Calculated properties

crystal	space group	case	theory	result	experiment
1T-TaSe<sub>2</sub>	P-3m1	-	BEEF-vdW	lowest zone-center optical phonon frequency (negative if imaginary) 138.8 1/cm	-
Ru	-	uniaxial [11-20] strain of -1.5%	PET-OMAD-S (machine-learned potential)	lowest zone-center optical phonon frequency (negative if imaginary) 206.4 1/cm	-
tetragonal Ni<sub>2</sub>SnIn	P4/mmm	-	SevenNet-l3i5 (machine-learned potential)	lowest zone-center optical phonon frequency (negative if imaginary) -60.68 1/cm	-
ilmenite-type LiNbO<sub>3</sub>	R-3	(0001)-plane biaxial strain: +1%, cell clamped out of plane	DFT (r2SCAN)	lowest zone-center optical phonon frequency (negative if imaginary) 171.0 1/cm; ε<sub>∞</sub> (isotropic average) 4.135; orientationally averaged refractive index in the long-wavelength limit 2.034; double refraction (n<sub>e</sub> − n<sub>o</sub>) -0.393	unstrained LiNbO3 (R3c): electronic permittivity 4.5 (single crystal, at 1060 nm, square of refractive index at 1.06 um), refractive index 2.3 (at 488 nm, 298 K), size of the birefringence 0.09 (single crystal, at 589 nm)